Computed values

| crystal | symmetry | theory | CdS–CdSe mixing energy (F-43m endmembers as reference) [meV per atom] |
|---|---|---|---|
| Cd4SeS3 | P-43m, #215 | PBE | 4.719 |